DFT results

Crystal, Space group, Method, Remark, Result
palladium silver hydride (PdAg15H2), "I4/mmm, No. 139", r2SCAN, -, unit cell volume (36 atoms) 561.6 Å³
Co5Cu3, P-6m2, PET-OMat-S (machine-learned potential), -, unit cell volume 89.61 Å³; number of formula units Z 1; volume per atom 11.20 Å³
magnesium scandium tantalum nitride (Mg2ScTa3N6), "C2/m, No. 12", r2SCAN, -, unit cell volume 252.5 Å³; number of formula units Z 2
Ga4As2BiP, "I-4, No. 82", GFN1-xTB (tight binding), -, unit cell volume (16 atoms) 426.6 Å³
copper cobalt chromium telluride (CuCoCr2Te6), "Cm, No. 8", r2SCAN+rVV10, -, unit cell volume 493.6 Å³; number of formula units Z 2
Ta-Al compound Ta2Al, "P63/mmc, No. 194", SCAN+rVV10, -, unit cell volume (6 atoms) 99.70 Å³
spinel ZnGa2O4, Fd-3m, GFN1-xTB (tight binding), -, unit cell volume 654.2 Å³; number of atoms in the cell 56
In2(CN2)3, "C2/m, No. 12", r2SCAN+rVV10, -, unit cell volume 303.2 Å³; number of atoms in the cell 22
Ca-Cu-Zn compound CaCu2Zn3, "P6/mmm, No. 191", r2SCAN+SOC, -, unit cell volume (Z = 1) 96.38 Å³
AlB2N3, Cc, r2SCAN, -, unit cell volume (24 atoms) 214.1 Å³
PbP2S6, R3, r2SCAN+rVV10, -, "unit cell volume (hexagonal axes, Z = 3) 628.0 Å³"
VCo3, Pm-3m, PBEsol, -, unit cell volume (Z = 1) 41.63 Å³
Hf-Pd compound HfPd, "P21/m, No. 11", HSE06, -, unit cell volume 74.21 Å³; number of formula units Z 2
WSeBr4, "P-1, No. 2", r2SCAN+rVV10, -, unit cell volume 353.8 Å³; number of formula units Z 2
AlGaP2, P-4m2, SevenNet-l3i5 (machine-learned potential), -, unit cell volume 166.2 Å³; number of atoms in the cell 8
yttrium gold aluminum germanide (Y3AuAl3Ge2), "P-62m, No. 189", PET-MAD-S 1.6 (machine-learned potential), -, unit cell volume (Z = 1) 182.2 Å³
YAl2Si2, P-3m1, SevenNet-0 (machine-learned potential), -, unit cell volume (Z = 1) 101.0 Å³; volume per atom 20.21 Å³
ordered Cd0.5Hg0.25Zn0.25Te, "Pm, No. 6", BEEF-vdW, -, unit cell volume 285.4 Å³; number of atoms in the cell 8
europium iron cobalt carbide (EuFe6Co6C6), "R-3m, No. 166", PBE+U, -, "unit cell volume (hexagonal axes, 57 atoms) 552.3 Å³"
magnesium lanthanum iron oxide (MgLa2FeO6), "R-3, No. 148", r2SCAN, -, "unit cell volume (hexagonal axes, Z = 3) 345.0 Å³"
francium silver copper telluride (FrAgCu2Te2), "C2/m, No. 12", r2SCAN+D3(BJ)-ATM, -, unit cell volume 432.5 Å³; number of formula units Z 2; volume per atom 36.04 Å³
barium rhenium osmium boride (BaRe2Os4B2), "I4/mmm, No. 139", BEEF-vdW, -, unit cell volume (18 atoms) 301.5 Å³
Y2CS, R-3m, r2SCAN, -, "unit cell volume (hexagonal axes, 12 atoms) 228.6 Å³"
iron chromium oxide (Fe2Cr2O9), "C2/m, No. 12", r2SCAN+U+rVV10, -, unit cell volume (26 atoms) 388.2 Å³
Ca2MgCo2, Immm, r2SCAN, doubtful: it relaxed to a cell whose proportions differ from the given one's by over 8%, unit cell volume (Z = 2) 217.7 Å³
Hg-Li compound HgLi3, "Fm-3m, No. 225", SevenNet-l3i5 (machine-learned potential), -, unit cell volume 282.0 Å³; number of formula units Z 4
TiIr7, Fm-3m, LDA, -, unit cell volume 440.2 Å³; number of atoms in the cell 32
AgInGa4S4Se4, "P-42m, No. 111", r2SCAN, -, unit cell volume (14 atoms) 338.8 Å³
barium silver manganese sulfide (BaAg2MnS4), "I222, No. 23", MACE-MPA-0 (machine-learned potential), doubtful: it relaxed to a cell whose proportions differ from the given one's by over 8%, unit cell volume 377.7 Å³; number of formula units Z 2
C23H25NO4, "P-1, No. 2", optB88-vdW, doubtful: the cell isn't fully relaxed, unit cell volume 958.9 Å³; number of formula units Z 2
ordered In0.5Ga0.5Sb0.5As0.5, "Cc, No. 9", HSE06, -, unit cell volume (16 atoms) 456.7 Å³
Ag2RbPS4, "I-42m, No. 121", r2SCAN+SOC, -, unit cell volume (Z = 2) 373.2 Å³